First-principles data

formula, symmetry, functional, result
intermetallic GdSmCo17, "R3m, #160", PBE+U, unit-cell volume (hexagonal axes) 728.5 Å³; number of formula units Z 3
tantalum monocarbide, "P63/mmc, #194", DFT (r2SCAN), cell volume 135.4 Å³; number of formula units Z 6